DFT results

We ran DD-r²SCANH with spin-orbit coupling on BaWN3 (P21/c) and found that its computed E_g is 2.41 eV. When ordered LiCl0.5Br0.5 (P-4m2, No. 115) is calculated with WC, the computed E_g is 5.12 eV. We ran HSE06 on AuGeSb (P3m1) and found that its computed E_g is 0.00 eV. We ran r²SCAN+rVV10 on Ti4RhAg (P4/mmm, No. 123) and found that its computed E_g is 0.00 eV. When Al2SSe2 (Imm2, No. 44) (in the Ga2SSe2 lattice) is calculated with HLE17, the computed E_g is 3.01 eV. We ran HSE06 on InAlPAs (R3m, No. 160) and found that its computed E_g is 2.06 eV. We ran HSE06 on SrAuSb (P-6m2) (-1.6% uniaxial strain along [11-20]) and found that its computed E_g is 0.00 eV. We ran HSE06 on BaGeAs8O12F6 (P2/m, No. 10) and found that its computed E_g is 4.87 eV.